Calculated properties

At the r²SCAN+rVV10 level, PtSb4U2 (#115) shows a formation energy of -0.6 eV/atom.
According to DFT (r2SCAN), BaYPt2Zn2 (P-3m1) has a formation energy of -0.9 eV/atom.
At the MACE-MPA-0 (machine-learned potential) level, Sc5Tl3 (#123) (remark: doubtful: it relaxed to a cell whose proportions differ from the given one's by over 8%) shows a formation energy of -0.2 eV/atom.
At the DFT (r2SCAN) level, CaO8TiV2 (#11) shows a formation energy of -2.9 eV/atom.
At the MACE-MPA-0 (machine-learned potential) level, Re2U (#194) shows a formation energy of 0.0 eV/atom.
At the DFT (r2SCAN) level, ilmenite O3SnTi shows a formation energy of -2.5 eV/atom.
According to r²SCAN+rVV10, As2In4Se3 (#9) has a formation energy of -0.5 eV/atom.
At the DFT (r2SCAN) level, Eu2P2Zn (#36) shows a formation energy of -1.2 eV/atom.
According to r²SCAN+rVV10, ClPoSb (#156) has a formation energy of -0.5 eV/atom.
At the DFT (r2SCAN) level, Ca2CoO6Rh (#2) shows a formation energy of -1.9 eV/atom.
At the r²SCAN+rVV10 level, C15H14O2 (#2) shows a formation energy of -0.2 eV/atom.
According to PET-OMAD-S (machine-learned potential), Al7As8Ga (#25) has a formation energy of -0.4 eV/atom.
At the DFT (r2SCAN) level, CaB2S4 (Cccm) shows a formation energy of -1.1 eV/atom.
At the hybrid DFT (HSE06) level, FeIrPtGa (F-43m) shows a formation energy of -0.5 eV/atom.
At the DFT (r2SCAN) level, Ge2Mo3Si4 (#5) shows a formation energy of -0.3 eV/atom.
According to DFT (r2SCAN), BNdO3 (#2) has a formation energy of -3.3 eV/atom.